First-principles data

crystal  symmetry  case  functional  result
Ac1 Br1 F1 I1  R3m  -  r2SCAN+rVV10  principal EFG component Vzz at the Ac site 28.7 ×10²¹ V/m²; asymmetry parameter η of the Ac EFG tensor 0.00; principal EFG component Vzz at the I site 6.26 ×10²¹ V/m²; asymmetry parameter η of the I EFG tensor 0.00; size of the I NMR quadrupolar coupling CQ 104 MHz; highest nuclear quadrupole resonance frequency of iodine 31.2 MHz
spinel MgRh2O4  Fd-3m  at 600 K  DFT (r2SCAN)  κ_lat 22 W/(m·K); lattice thermal conductivity κl in the absence of isotopic disorder 22 W/(m·K); lattice thermal conductivity including grain-boundary scattering (100 nm grains) 12 W/(m·K); phononic thermal diffusivity 6.6 mm²/s; ρc_v 3.41 MJ/(m³ K); heat-capacity-weighted anharmonic linewidth-to-frequency ratio in percent 1.1
HT-TiPtGe  Pnma  (112) surface  DFT (r2SCAN)  vacuum work function 4.64 eV
Co1 F8 Fe2  I-42m  -  r2SCAN+U  volume 11.1 Å3/atom
YSc3O6  Ia-3  -  DFT (r2SCAN)  static dielectric constant κ 17.1
Ag4TiS4  I-42m  -  DFT (r2SCAN)  principal EFG component Vzz at the Ti site 0.86 ×10²¹ V/m²; asymmetry parameter η of the Ti EFG tensor 0.00; size of the Ti NMR quadrupolar coupling CQ 5.12 MHz; highest nuclear quadrupole resonance frequency of titanium 1.10 MHz; principal EFG component Vzz at the S site -1.47 ×10²¹ V/m²; asymmetry parameter η of the S EFG tensor 0.22
fcc Ni  -  evaluated at temperature T = 600 K  DFT (r2SCAN)  median mean free path of heat carriers 8.5 nm; median vg (heat carriers) 2.7 km/s; median phonon lifetime (heat-carrying modes) 2.6 ps
Zn2Si2SbAs3  C2  -  DFT (r2SCAN)  bulk modulus 71 GPa